Simulation summary

SCAN gives GaLiPdTi (space group F-43m, No. 216) a cell volume of 223.5 Å³, a number of atoms in the cell of 16 and a volume per atom of 13.97 Å³.
MACE-MPA-0 (machine-learned potential) gives RhPtAl2 (space group Pmmm) a cell volume (Z = 1) of 56.54 Å³ and a volume per atom of 14.13 Å³.
PW91 predicts that CuH₂KO₂ (space group C2, No. 5) has a cell volume (Z = 2) of 178.4 Å³.
r2SCAN gives B₆Nb₂Ti (space group R-3m, No. 166) a cell volume (hexagonal axes) of 254.1 Å³, a number of atoms in the cell of 27 and a volume per atom of 9.410 Å³.
LDA predicts that AlGaIn₂O₆ (space group R3, No. 146) has a cell volume (hexagonal axes) of 318.3 Å³ and a number of atoms in the cell of 30.
r2SCAN+rVV10 gives As₂Cd₂SbSr₂ (space group C2/m, No. 12) a cell volume (28 atoms) of 774.8 Å³.
r2SCAN gives CoCr₃Mg₂S₈ (space group R-3m, No. 166) a cell volume (hexagonal axes) of 768.2 Å³ and a number of formula units Z of 3.
PBEsol gives Ag₂Au₆Sn (space group Imm2, No. 44) a cell volume (18 atoms) of 314.8 Å³ and a volume per atom of 17.49 Å³.